Q: What does PBE+D3(BJ) give for ordered WS₀.₅Se₁.₅ in C2/m?
A: The unit cell volume is 460.9 Å³ and the number of atoms in the cell is 24.

Q: What does DFT (r2SCAN) give for Au2MnAl in P4/mmm?
A: The conventional cell volume is 64.48 Å³ and the number of atoms in the cell is 4.

Q: What does DFT (r2SCAN) give for Rh₄Ni₂Pd₃ in Immm?
A: The unit cell volume is 246.3 Å³, the number of atoms in the cell is 18 and the volume per atom is 13.68 Å³.

Q: What does DFT (r2SCAN) give for MnAlO₂(OH)₂ in Pm?
A: The unit cell volume (Z = 1) is 68.00 Å³.

Q: What does SevenNet-l3i5 (machine-learned potential) give for KRbMnF5 in Pmmm?
A: The volume of the unit cell is 155.0 Å³, the number of atoms in the cell is 8 and the volume per atom is 19.38 Å³.

Task: estimate the DFT (r2SCAN) result for TiP-type HfAs.
Answer: unit-cell volume (Z = 4) 158.1 Å³

Task: estimate the r2SCAN+rVV10 result for Rb₂NiBr₆ in Fm3̄m.
Answer: conventional cell volume (Z = 4) 1047 Å³ and volume per atom 29.07 Å³

Task: estimate the optB86b-vdW result for Ta₂CrRu in P4/mmm.
Answer: unit cell volume (Z = 1) 60.37 Å³ and volume per atom 15.09 Å³

Task: estimate the DFT (r2SCAN) result for Li₃In₇ in P6₃mc.
Answer: cell volume V 462.2 Å³ and number of atoms in the cell 20

Task: estimate the GFN1-xTB (tight binding) result for In3AlGa2N6 in Cm.
Answer: volume of the unit cell 355.3 Å³, number of formula units Z 2 and volume per atom 14.80 Å³

Q: What does HSE06+D3 give for Na₂AuO₂ in Ibam?
A: The volume of the unit cell is 306.6 Å³, the number of atoms in the cell is 20 and the volume per atom is 15.33 Å³.

Q: What does DFT (r2SCAN) give for Mg₃PtAu₂In₃ in P6̄2m?
A: The conventional cell volume (9 atoms) is 178.1 Å³ and the volume per atom is 19.79 Å³.

Q: What does SevenNet-0 (machine-learned potential) give for Sr₂AgCuO₄ in P4/mmm?
A: The cell volume (Z = 1) is 116.0 Å³.

Q: What does hybrid DFT (HSE06) give for Ir₂SbAsTe₂ in P2₁?
A: The conventional cell volume is 249.1 Å³ and the number of atoms in the cell is 12.

Q: What does DFT (r2SCAN) give for Pr₂FeIrO₆ in P2₁/c?
A: The unit cell volume (20 atoms) is 246.2 Å³.

Q: What does DFT (r2SCAN) give for LiBe₂BO₄ in I4̄2m?
A: The conventional cell volume (Z = 2) is 111.0 Å³ and the volume per atom is 6.940 Å³.

Task: estimate the DFT (PBEsol) result for VCu3 in Pm-3m.
Answer: volume of the unit cell (Z = 1) 49.76 Å³

Task: estimate the PET-OMAD-S (machine-learned potential) result for Mg₃Pb₄S₃Se₄ in R3m.
Answer: unit cell volume (hexagonal axes, 42 atoms) 987.8 Å³

Q: What does DFT (PBE) give for stannite CuZn2GaSe4 in I-42m?
A: The unit-cell volume (16 atoms) is 370.5 Å³.

Task: estimate the DFT (r2SCAN) result for Ca₂Ag₃Bi₃S₈ in R3̄m.
Answer: unit cell volume (hexagonal axes, 48 atoms) 1085 Å³ and volume per atom 22.60 Å³

Q: What does DFT (r2SCAN) give for Nb₁₄CoAl₆C₇ in P6₃/m?
A: The volume of the unit cell (Z = 2) is 813.1 Å³.

Q: What does HSEsol give for K₂AlH₅ in P4/mmm?
A: The volume of the unit cell is 120.0 Å³ and the number of atoms in the cell is 8.

Q: What does DFT (PBEsol) give for Eu₂Co₃RuSi₄ in C222?
A: The unit cell volume (Z = 2) is 306.5 Å³.

Task: estimate the CHGNet 0.3.0 (machine-learned potential) result for Ti2CSb in P63/mmc.
Answer: volume of the conventional unit cell 122.5 Å³ and number of atoms in the cell 8

Task: estimate the r2SCAN+rVV10 result for Cu₃NbTe₃Se in R3m.
Answer: conventional cell volume (hexagonal axes) 596.4 Å³, number of atoms in the cell 24 and volume per atom 24.85 Å³

Task: estimate the DFT (r2SCAN) result for Pd₂AlBi in P4/mmm.
Answer: cell volume V 71.72 Å³ and number of atoms in the cell 4

Q: What does r2SCAN+D4 give for Sb2Se2S in R-3m?
A: The cell volume V (hexagonal axes, 15 atoms) is 395.4 Å³.

Task: estimate the SCAN+rVV10 result for cadmium sulfide in R3m.
Answer: volume of the conventional unit cell (hexagonal axes) 750.1 Å³ and number of formula units Z 15

Q: What does r2SCAN+rVV10 give for MgBi₂ in I4/mmm?
A: The volume of the conventional unit cell (Z = 2) is 171.5 Å³.

Task: estimate the DFT (r2SCAN) result for Hf6N in P-31m.
Answer: volume of the unit cell (7 atoms) 137.5 Å³

Task: estimate the revPBE+U result for Sr₂TiSnO₆ in P4/mmm.
Answer: cell volume V (Z = 1) 134.6 Å³ and volume per atom 13.46 Å³

Task: estimate the DFT (PBEsol) result for BaNiGa₂ in R3̄m.
Answer: cell volume (hexagonal axes) 263.2 Å³, number of atoms in the cell 12 and volume per atom 21.93 Å³